Calculated properties

Crystal & Space group & Case & Functional & Remark & Result \\
\hline
BaTiS3 & Pm-3m & - & LDA & - & density of electronic states g(E) within roughly 0.2 eV on either side of the Fermi level 0.282 states/eV per atom \\
Co3Ga2Al & P4/mmm & - & optB88-vdW & - & density of electronic states g(E) within roughly 0.2 eV on either side of the Fermi level 0.705 states/eV per atom \\
Ba2AuAg3Sn4 & P-4m2 & - & BEEF-vdW & - & density of electronic states g(E) within roughly 0.2 eV on either side of the Fermi level 0.562 states/eV per atom \\
TiNb2Si2C5 & P3m1 & using the ZrNb2Si2C5 cell parameters & LDA & - & density of electronic states g(E) within roughly 0.2 eV on either side of the Fermi level 0.392 states/eV per atom \\
Ag8In3 & C2/m & (110) surface, 7.4 Å film & PBEsol & doubtful & density of electronic states g(E) within roughly 0.2 eV on either side of the Fermi level 0.376 states/eV per atom \\
BaZnAlSi2(100) surface & I-4m2 & 6.7 Å slab & r²SCAN & - & density of electronic states g(E) within roughly 0.2 eV on either side of the Fermi level 0.471 states/eV per atom \\
Sr2Pt3AuSn4 & P-4m2 & - & PBEsol & doubtful & density of electronic states g(E) within roughly 0.2 eV on either side of the Fermi level 0.406 states/eV per atom \\
Ag4AuSn & C2 & -3.6% uniaxial deformation along [001] & BEEF-vdW & - & density of electronic states g(E) within roughly 0.2 eV on either side of the Fermi level 0.299 states/eV per atom; longitudinal stress in uniaxial tension (+) or compression (−) -2.154 GPa \\
Sr2Cu(010) surface & Pnma & 8.6 Å slab & r2SCAN+SOC & - & density of electronic states g(E) within roughly 0.2 eV on either side of the Fermi level 0.831 states/eV per atom \\
LaNiSb2 & P4/nmm & - & r²SCAN & - & density of electronic states g(E) within roughly 0.2 eV on either side of the Fermi level 0.605 states/eV per atom \\
Ti4CP2N(11-20) surface & P-3m1 & 4.7 Å slab & HSEsol & - & density of electronic states g(E) within roughly 0.2 eV on either side of the Fermi level 0.270 states/eV per atom \\
LaB4C4 & P-6m2 & biaxially strained by +2.4% in the (0001) plane, cell otherwise fixed & AM05 & - & density of electronic states g(E) within roughly 0.2 eV on either side of the Fermi level 0.443 states/eV per atom \\
NbW2S4Te2 & Cm & two-dimensional crystal, layer count 2 & BEEF-vdW & - & density of electronic states g(E) within roughly 0.2 eV on either side of the Fermi level 0.404 states/eV per atom \\
BaPdInSn2 & I4mm & - & PBEsol & - & density of electronic states g(E) within roughly 0.2 eV on either side of the Fermi level 0.371 states/eV per atom; VRH shear modulus G 26.52 GPa; Young's modulus E in the Hill approximation 69.58 GPa; elastic stiffness coefficient c11 99.90 GPa; elastic stiffness coefficient c12 34.30 GPa; elastic stiffness coefficient c13 48.12 GPa \\
Rh2Ga2Ge(10-10) surface & P-3m1 & 10.7 Å slab & r2SCAN+D3(BJ)-ATM & - & density of electronic states g(E) within roughly 0.2 eV on either side of the Fermi level 0.489 states/eV per atom \\
Ti3Al5 & Pmmm & - & LDA+SOC & - & density of electronic states g(E) within roughly 0.2 eV on either side of the Fermi level 0.610 states/eV per atom \\